compound & symmetry & method & calculated onset–gap separation (E_onset − E_gap) [eV] & photon energy hν at the 10 per micron onset of direct absorption [eV] & α at 589 nm (direct transitions only) [per μm] & ideal solar cell efficiency for a 0.5 μm thick absorber with direct absorption only [%] \\
\hline
K4ScPu3O8 & R-3m & r²SCAN shifted to the HSE06 gap & 0.01 & 2.09 & 11 & 24.7 \\